DFT results

Compound; Symmetry; Functional; Result
monoclinic calcium cobalt tin oxide (Ca2CoSnO6); P21/c, monoclinic; PBE; "density 5.08 g/cm^3; decomposition energy (negative if stable) 103 meV/atom; atomization energy per atom 5.01 eV atom⁻¹"
monoclinic CaSn(AsO4)2; C2/m, monoclinic; r2SCAN; "density 4.46 g/cm^3; decomposition energy (negative if stable) 36 meV/atom; atomization energy per atom 4.70 eV atom⁻¹"
triclinic Al2VO4(PO4); P1, triclinic; r2SCAN; "density 2.51 g/cm^3; decomposition energy (negative if stable) 29 meV/atom; atomization energy per atom 5.99 eV atom⁻¹"
monoclinic Ba5P2Br4; C2/m, monoclinic; r2SCAN; "density 3.92 g/cm^3; decomposition energy (negative if stable) 48 meV/atom; atomization energy per atom 4.02 eV atom⁻¹"
triclinic (NO2)NO2Cl2F4; P1, triclinic; PBE+D3; density 1.85 g/cm^3
orthorhombic MgPt(CN)2; Immm, orthorhombic; r2SCAN; "density 5.53 g/cm^3; decomposition energy (negative if stable) 265 meV/atom; atomization energy per atom 5.60 eV atom⁻¹; DOS at the Fermi level 0.09 per eV per atom"
rhombohedral thallium strontium tin selenide (Tl2SrSnSe3); R3m, rhombohedral; r²SCAN+rVV10; "density 6.70 g/cm^3; atomization energy per atom 3.56 eV atom⁻¹"
orthorhombic sodium scandium chloride (NaScCl3); Fddd, orthorhombic; r2SCAN; "density 2.47 g/cm^3; decomposition energy (negative if stable) 82 meV/atom; atomization energy per atom 3.89 eV atom⁻¹"
Cu2NiSnS4; I-4; r²SCAN+rVV10; "density 4.78 g/cm^3; atomization energy per atom 4.04 eV atom⁻¹"
tetragonal calcium indium silicide (Ca5InSi2); I4/mcm, tetragonal; r2SCAN; "density 2.66 g/cm^3; atomization energy per atom 3.32 eV atom⁻¹"
tetragonal potassium lithium sulfide (KLiS); P4/nmm, tetragonal; r2SCAN; "density 2.00 g/cm^3; decomposition energy (negative if stable) -40 meV/atom"
trigonal Rb2PdH3Br3; P31m, trigonal; r2SCAN; "density 3.80 g/cm^3; decomposition energy (negative if stable) 123 meV/atom; atomization energy per atom 2.71 eV atom⁻¹"
monoclinic KSbP2Se6; P21, monoclinic; r²SCAN+rVV10; "density 4.21 g/cm^3; decomposition energy (negative if stable) -26 meV/atom; atomization energy per atom 3.15 eV atom⁻¹"
tetragonal intermetallic SmMg3Rh4; P4/mmm, tetragonal; r2SCAN; "density 8.09 g/cm^3; decomposition energy (negative if stable) 52 meV/atom; DOS at the Fermi level 0.43 per eV per atom"
monoclinic rhodium iridium bismuth antimonide (Rh3IrBiSb3); Pm, monoclinic; r2SCAN; "density 11.61 g/cm^3; decomposition energy (negative if stable) 61 meV/atom; atomization energy per atom 4.52 eV atom⁻¹; DOS at the Fermi level 0.44 per eV per atom"
orthorhombic sodium lithium selenide (NaLiSe); Pnma, orthorhombic; PBE; "density 3.02 g/cm^3; decomposition energy (negative if stable) -5 meV/atom; atomization energy per atom 2.95 eV atom⁻¹"